Calculated properties

KTiCl3 (P1) / r2SCAN+U+rVV10 / m_e* (DOS): 14 m_e / N_c at 300 K: 1.3e+21 cm⁻³ / energy distance to the next-lowest conduction band with the same spin orientation: 0.00 eV / effective mass of holes: 19 m_e / valence-band density-of-states effective mass: 8.2 m_e / effective DOS N_v (T = 300 K): 5.9e+20 cm⁻³
BiAgCsBr6 (No. 5) / r2SCAN+rVV10 / m_e* (DOS): 9.8 m_e / N_c at 300 K: 7.7e+20 cm⁻³ / energy distance to the next-lowest conduction band with the same spin orientation: 2.95 eV / effective mass of holes: 10 m_e / valence-band density-of-states effective mass: 7.2 m_e / effective DOS N_v (T = 300 K): 4.9e+20 cm⁻³
KNi2(SeO4)2(OH)·H2O (Cm) / r2SCAN+U / m_e* (DOS): 0.59 m_e / N_c at 300 K: 1.1e+19 cm⁻³ / energy distance to the next-lowest conduction band with the same spin orientation: 0.43 eV / effective mass of holes: 5.0 m_e / valence-band density-of-states effective mass: 5.5 m_e / effective DOS N_v (T = 300 K): 3.3e+20 cm⁻³
BiY2SbO8 (No. 65) / r²SCAN / m_e* (DOS): 0.35 m_e / N_c at 300 K: 5.2e+18 cm⁻³ / E_CB2 − E_CB1: 3.88 eV / effective mass of holes: 2.3 m_e / valence-band density-of-states effective mass: 2.2 m_e / effective DOS N_v (T = 300 K): 8e+19 cm⁻³
AgBi6O20P4 (No. 2) / r²SCAN / m_e* (DOS): 6.2 m_e / N_c at 300 K: 3.9e+20 cm⁻³ / energy distance to the next-lowest conduction band with the same spin orientation: 3.08 eV / opposite-spin CB edge relative to the overall CB minimum: 3.12 eV / effective mass of holes: 9.8 m_e / valence-band density-of-states effective mass: 4.2 m_e
calcium pyroantimonate (No. 74) / r²SCAN / m_e* (DOS): 0.35 m_e / N_c at 300 K: 5.1e+18 cm⁻³ / E_CB2 − E_CB1: 2.90 eV / effective mass of holes: 2.3 m_e / valence-band density-of-states effective mass: 4.0 m_e / effective DOS N_v (T = 300 K): 2e+20 cm⁻³
HfAgSi2O7 (No. 5) / r²SCAN / m_e* (DOS): 7.8 m_e / N_c at 300 K: 5.4e+20 cm⁻³ / energy distance to the next-lowest conduction band with the same spin orientation: 4.13 eV / effective mass of holes: 5.4 m_e / valence-band density-of-states effective mass: 7.4 m_e / effective DOS N_v (T = 300 K): 5.1e+20 cm⁻³
monoclinic potassium erbium tungstate / r²SCAN / m_e* (DOS): 6.3 m_e / N_c at 300 K: 4e+20 cm⁻³ / E_CB2 − E_CB1: 0.14 eV / effective mass of holes: 5.4 m_e / valence-band density-of-states effective mass: 8.6 m_e / effective DOS N_v (T = 300 K): 6.4e+20 cm⁻³